ensemble Monte Carlo (on r2SCAN's valleys corrected by HSE06) gives BiCuOSe [P4/nmm] an average electron transit velocity for the first 50 nm traveled in a 100 kV/cm field of 1.59 10⁷ cm/s and a v_drift (electrons, F = 100 kV/cm) of 1.30 10⁷ cm/s.